Calculated properties

Calculations on Mg2Cu (P-3m1) with EAM (force field) yield a cell volume (Z = 2) of 115.5 Å³.
Calculations on Al3Au4GaMg4 (P-43m, no. 215) with AM05 yield a unit cell volume (12 atoms) of 238.2 Å³ and a volume per atom of 19.85 Å³.
Calculations on CoNi2AgAl4 (P4/mmm) with SevenNet-0 (machine-learned potential) yield a unit-cell volume of 104.0 Å³ and a number of atoms in the cell of 8.
With PET-OMat-S (machine-learned potential), we obtain for Sc2Pt7RhIn6 (Pm) a unit cell volume (Z = 1) of 287.6 Å³ and a volume per atom of 17.97 Å³.
With SevenNet-l3i5 (machine-learned potential), we obtain for Ir3S2Sn2 (R-3m, no. 166) a unit cell volume (hexagonal axes, Z = 3) of 389.0 Å³ and a volume per atom of 18.53 Å³.
With DFT (PBEsol), we obtain for OZn2Zr3 (P4132, no. 213) a volume of the unit cell of 376.3 Å³ and a number of formula units Z of 4.
With DFT (PBEsol), we obtain for BiGaIr2 (P-6m2, no. 187) a volume of the conventional unit cell of 74.83 Å³ and a number of formula units Z of 1.
With PET-OMat-S (machine-learned potential), we obtain for Ag2Au4CdSn2 (Cm, no. 8) a cell volume of 369.0 Å³ and a number of formula units Z of 2.
With DFT (PBEsol), we obtain for KHfTe2 (R3m) (remark: doubtful: it relaxed to a cell whose proportions differ from the given one's by over 8%) a cell volume V (hexagonal axes, Z = 3) of 358.4 Å³ and a volume per atom of 29.86 Å³.
With SevenNet-0 (machine-learned potential), we obtain for MgO3Sn (I4/mcm, no. 140) a cell volume V of 244.2 Å³ and a number of atoms in the cell of 20.
Calculations on CHfN4Ti4 (R3m, no. 160) with DFT (PBEsol) yield a conventional cell volume (hexagonal axes, 30 atoms) of 296.0 Å³ and a volume per atom of 9.866 Å³.
With r²SCAN+rVV10, we obtain for AgLaS3Sr (Pnma, no. 62) a cell volume of 604.8 Å³, a number of formula units Z of 4 and a volume per atom of 25.20 Å³.
Calculations on Ag2Cl6GaNa (R3, no. 146) with HSE06 hybrid DFT yield a volume of the unit cell (hexagonal axes) of 703.1 Å³, a number of formula units Z of 3 and a volume per atom of 23.44 Å³.
Calculations on Al4AsNP2 (Pm, no. 6) with PET-OMat-S (machine-learned potential) yield a unit cell volume (Z = 1) of 147.6 Å³.
Calculations on C6Ca2Y (C2/m, no. 12) with r2SCAN meta-GGA yield a cell volume (Z = 2) of 270.9 Å³.
With optB88-vdW, we obtain for AsIn4P3 (Amm2, no. 38) a unit cell volume of 442.8 Å³ and a number of formula units Z of 2.